r²SCAN+rVV10 predicts that amorphous Si₂₈C₅₄N₁₈ (ρ = 2.683 g/cm³) (remark: a learned potential made the glass; the alloy has partly unmixed) has a harmonic heat capacity (100 K) of 0.147 J/(g K), a harmonic heat capacity (150 K) of 0.304 J/(g K), a harmonic heat capacity (200 K) of 0.463 J/(g K), a harmonic heat capacity (250 K) of 0.608 J/(g K), a harmonic heat capacity (300 K) of 0.734 J/(g K) and a harmonic heat capacity (400 K) of 0.931 J/(g K).

DFT (r2SCAN) gives Fe₇₁Zr₁₄Co₉Si₆ glass (remark: a learned potential made the glass; some cells are partly ordered) a harmonic heat capacity (100 K) of 0.234 J/(g K), a harmonic heat capacity (150 K) of 0.312 J/(g K), a harmonic heat capacity (200 K) of 0.352 J/(g K), a harmonic heat capacity (250 K) of 0.374 J/(g K), a harmonic heat capacity (300 K) of 0.387 J/(g K) and a harmonic heat capacity (400 K) of 0.400 J/(g K).

r²SCAN+rVV10 predicts that amorphous 62SiO₂-29CaO-9ZrO₂ (mol%) (remark: a learned potential made the glass) has a harmonic heat capacity (500 K) of 0.861 J/(g K) and a harmonic heat capacity (600 K) of 0.907 J/(g K).

r²SCAN+rVV10 predicts that amorphous 64.9HfO₂-19.6La₂O₃-15.5Al₂O₃ (mol%) (remark: a learned potential made the glass) has a harmonic heat capacity (500 K) of 0.381 J/(g K) and a harmonic heat capacity (600 K) of 0.394 J/(g K).

DFT (r2SCAN) predicts that amorphous Mo70Ge30 (remark: a learned potential made the glass; some cells are partly ordered) has a harmonic heat capacity (100 K) of 0.171 J/(g K), a harmonic heat capacity (150 K) of 0.220 J/(g K), a harmonic heat capacity (200 K) of 0.243 J/(g K), a harmonic heat capacity (250 K) of 0.256 J/(g K), a harmonic heat capacity (300 K) of 0.263 J/(g K) and a harmonic heat capacity (400 K) of 0.270 J/(g K).

r²SCAN+rVV10 predicts that amorphous 61.3Al₂O₃-38.7HfO₂ (mol%) (remark: a learned potential made the glass) has a harmonic heat capacity (100 K) of 0.158 J/(g K), a harmonic heat capacity (150 K) of 0.264 J/(g K), a harmonic heat capacity (200 K) of 0.358 J/(g K), a harmonic heat capacity (250 K) of 0.434 J/(g K), a harmonic heat capacity (300 K) of 0.493 J/(g K) and a harmonic heat capacity (400 K) of 0.573 J/(g K).

r²SCAN+rVV10 predicts that amorphous B60C40 at 1.830 g/cm³ (remark: a learned potential made the glass) has a harmonic heat capacity (100 K) of 0.189 J/(g K), a harmonic heat capacity (150 K) of 0.403 J/(g K), a harmonic heat capacity (200 K) of 0.635 J/(g K), a harmonic heat capacity (250 K) of 0.856 J/(g K), a harmonic heat capacity (300 K) of 1.05 J/(g K) and a harmonic heat capacity (400 K) of 1.36 J/(g K).

r²SCAN+rVV10 predicts that amorphous Zn67Ga33 oxide (remark: a learned potential made the glass) has a harmonic heat capacity (500 K) of 0.572 J/(g K) and a harmonic heat capacity (600 K) of 0.589 J/(g K).

r²SCAN+rVV10 gives amorphous 38.5Al₂O₃-46.2SiO₂-15.4Y₂O₃ (mol%) (remark: a learned potential made the glass) a harmonic heat capacity (500 K) of 0.827 J/(g K) and a harmonic heat capacity (600 K) of 0.871 J/(g K).

DFT (r2SCAN) predicts that Fe₇₆B₁₂Hf₁₂ glass (remark: a learned potential made the glass) has a harmonic heat capacity (100 K) of 0.196 J/(g K), a harmonic heat capacity (150 K) of 0.265 J/(g K), a harmonic heat capacity (200 K) of 0.304 J/(g K), a harmonic heat capacity (250 K) of 0.327 J/(g K), a harmonic heat capacity (300 K) of 0.341 J/(g K) and a harmonic heat capacity (400 K) of 0.358 J/(g K).

r²SCAN+rVV10 gives amorphous 77SnO₂·23ZnO (remark: a learned potential made the glass) a harmonic heat capacity (100 K) of 0.167 J/(g K), a harmonic heat capacity (150 K) of 0.247 J/(g K), a harmonic heat capacity (200 K) of 0.310 J/(g K), a harmonic heat capacity (250 K) of 0.356 J/(g K), a harmonic heat capacity (300 K) of 0.391 J/(g K) and a harmonic heat capacity (400 K) of 0.434 J/(g K).

r²SCAN+rVV10 gives amorphous 25.6Ga₂O₃-24.8In₂O₃-49.6ZnO (mol%) (remark: a learned potential made the glass) a harmonic heat capacity (500 K) of 0.504 J/(g K) and a harmonic heat capacity (600 K) of 0.519 J/(g K).

r²SCAN+rVV10 gives amorphous 50ZnO-30GeO₂-20WO₃ (mol%) (remark: a learned potential made the glass) a harmonic heat capacity (100 K) of 0.199 J/(g K), a harmonic heat capacity (150 K) of 0.280 J/(g K), a harmonic heat capacity (200 K) of 0.341 J/(g K), a harmonic heat capacity (250 K) of 0.388 J/(g K), a harmonic heat capacity (300 K) of 0.423 J/(g K) and a harmonic heat capacity (400 K) of 0.471 J/(g K).

r²SCAN+rVV10 gives amorphous Si22Ge20Te58 (remark: a learned potential made the glass) a harmonic heat capacity (100 K) of 0.181 J/(g K), a harmonic heat capacity (150 K) of 0.213 J/(g K), a harmonic heat capacity (200 K) of 0.230 J/(g K), a harmonic heat capacity (250 K) of 0.240 J/(g K), a harmonic heat capacity (300 K) of 0.247 J/(g K) and a harmonic heat capacity (400 K) of 0.253 J/(g K).

r²SCAN+rVV10 predicts that amorphous 67HfO₂-27TiO₂-6ZnO (mol%) (remark: a learned potential made the glass) has a harmonic heat capacity (500 K) of 0.389 J/(g K) and a harmonic heat capacity (600 K) of 0.402 J/(g K).

r²SCAN+rVV10 predicts that amorphous As₄₂Se₅₈ (remark: a learned potential made the glass) has a harmonic heat capacity (500 K) of 0.317 J/(g K) and a harmonic heat capacity (600 K) of 0.319 J/(g K).

r²SCAN+rVV10 predicts that amorphous Hf59Ta41 oxide (remark: a learned potential made the glass) has a harmonic heat capacity (100 K) of 0.120 J/(g K), a harmonic heat capacity (150 K) of 0.176 J/(g K), a harmonic heat capacity (200 K) of 0.220 J/(g K), a harmonic heat capacity (250 K) of 0.253 J/(g K), a harmonic heat capacity (300 K) of 0.278 J/(g K) and a harmonic heat capacity (400 K) of 0.311 J/(g K).

r²SCAN+rVV10 gives amorphous Al59Hf41 oxide (remark: a learned potential made the glass) a harmonic heat capacity (100 K) of 0.138 J/(g K), a harmonic heat capacity (150 K) of 0.224 J/(g K), a harmonic heat capacity (200 K) of 0.299 J/(g K), a harmonic heat capacity (250 K) of 0.358 J/(g K), a harmonic heat capacity (300 K) of 0.403 J/(g K) and a harmonic heat capacity (400 K) of 0.463 J/(g K).

r²SCAN+rVV10 predicts that amorphous Zn46Ga35Sn19 oxide (remark: a learned potential made the glass) has a harmonic heat capacity (500 K) of 0.536 J/(g K) and a harmonic heat capacity (600 K) of 0.553 J/(g K).

r²SCAN+rVV10 gives amorphous Ge₁₄.₂₉Sb₂₈.₅₇Te₅₇.₁₄ (remark: a learned potential made the glass) a harmonic heat capacity (100 K) of 0.176 J/(g K), a harmonic heat capacity (150 K) of 0.194 J/(g K), a harmonic heat capacity (200 K) of 0.201 J/(g K), a harmonic heat capacity (250 K) of 0.205 J/(g K), a harmonic heat capacity (300 K) of 0.207 J/(g K) and a harmonic heat capacity (400 K) of 0.209 J/(g K).

r²SCAN+rVV10 gives amorphous 41.7Ta₂O₅-25Bi₂O₃-33.3TiO₂ (mol%) (remark: a learned potential made the glass) a harmonic heat capacity (500 K) of 0.351 J/(g K) and a harmonic heat capacity (600 K) of 0.362 J/(g K).

DFT (r2SCAN) gives Fe₆₇B₂₈Hf₅ glass (remark: a learned potential made the glass) a harmonic heat capacity (100 K) of 0.202 J/(g K), a harmonic heat capacity (150 K) of 0.295 J/(g K), a harmonic heat capacity (200 K) of 0.355 J/(g K), a harmonic heat capacity (250 K) of 0.395 J/(g K), a harmonic heat capacity (300 K) of 0.421 J/(g K) and a harmonic heat capacity (400 K) of 0.453 J/(g K).

r²SCAN+rVV10 predicts that amorphous 50ZrO₂-40TiO₂-10BaO (mol%) (remark: a learned potential made the glass) has a harmonic heat capacity (500 K) of 0.591 J/(g K) and a harmonic heat capacity (600 K) of 0.611 J/(g K).

r²SCAN+rVV10 predicts that amorphous Y65Zr19Hf10Ta6 oxide (remark: a learned potential made the glass) has a harmonic heat capacity (100 K) of 0.171 J/(g K), a harmonic heat capacity (150 K) of 0.259 J/(g K), a harmonic heat capacity (200 K) of 0.326 J/(g K), a harmonic heat capacity (250 K) of 0.372 J/(g K), a harmonic heat capacity (300 K) of 0.405 J/(g K) and a harmonic heat capacity (400 K) of 0.446 J/(g K).